DFT results

formula; symmetry; method; remark; result
tetragonal Pb3SnTi2O9; P4/mmm, tetragonal; PBEsol; -; "unit cell volume 188.5 Å³; number of formula units Z 1; volume per atom 12.56 Å³"
monoclinic ZnSnO3; C2, monoclinic; HSE06; -; "unit cell volume 168.1 Å³; number of formula units Z 2"
monoclinic Cd4S3Se; Pm, monoclinic; PBEsol; -; "unit cell volume (16 atoms) 408.3 Å³; volume per atom 25.52 Å³"
orthorhombic Ti3Co2NiSi3; Amm2, orthorhombic; r2SCAN; -; "unit cell volume (18 atoms) 230.3 Å³; volume per atom 12.80 Å³"
monoclinic CoF3; C2/m, monoclinic; HSE06; -; unit cell volume (32 atoms) 422.7 Å³
ErPO4; I41/amd; PBEsol; -; "unit cell volume 283.0 Å³; number of formula units Z 4"
triclinic Ge2W8Se13S16; P-1, triclinic; r2SCAN+rVV10; -; "unit cell volume (39 atoms) 857.6 Å³; volume per atom 21.99 Å³"
monoclinic Cs5Rb3Te4; Pm, monoclinic; PBEsol; -; "unit cell volume (12 atoms) 579.7 Å³; volume per atom 48.31 Å³"
CaMn2Se3; P-3m1; r2SCAN; not the ground state; "unit cell volume 132.6 Å³; number of atoms in the cell 6"
CuPt-ordered AlGaAs2; -; GFN1-xTB (tight binding); -; "unit cell volume (hexagonal axes, 12 atoms) 273.8 Å³; volume per atom 22.82 Å³"
Pt2CdZn; P4/mmm; PBEsol; -; unit cell volume (4 atoms) 61.02 Å³
tetragonal CuGaSiSe4; I-4, tetragonal; r2SCAN+rVV10; -; "unit cell volume 312.3 Å³; number of atoms in the cell 14"